Computed values

| crystal | space group | method | remark | result |
|---|---|---|---|---|
| SnGe | F-43m | DFT-PBEsol | - | volume of the conventional unit cell (8 atoms) 228.0 Å³; volume per atom 28.50 Å³ |
| orthorhombic ordered Ta0.4Nb0.6C | Immm, orthorhombic | DFT (r2SCAN) | - | volume of the conventional unit cell (20 atoms) 224.1 Å³ |
| rhombohedral ordered Hf0.5Zr0.5Sb0.5P0.5 | R3m, rhombohedral | DFT (r2SCAN) | - | volume of the conventional unit cell (hexagonal axes) 251.2 Å³; number of atoms in the cell 12 |
| cubic Co2GeMn | Fm-3m, cubic | MACE-MPA-0 (machine-learned potential) | - | volume of the conventional unit cell (16 atoms) 188.8 Å³ |
| monoclinic Cu2S3Ti | C2/m, monoclinic | DFT (r2SCAN) | - | volume of the conventional unit cell (24 atoms) 410.9 Å³ |
| tetragonal Be2Hf2Tl | P4/mbm, tetragonal | DFT (r2SCAN) | - | volume of the conventional unit cell (10 atoms) 162.0 Å³ |
| Ga2TeS5 | P1 | DFT (r2SCAN) | doubtful: two programs disagree under PBEsol | volume of the conventional unit cell 210.9 Å³; number of formula units Z 1 |
| monoclinic MgO3Zn2 | Cm, monoclinic | DFT-PBE | - | volume of the conventional unit cell (24 atoms) 295.7 Å³; volume per atom 12.32 Å³ |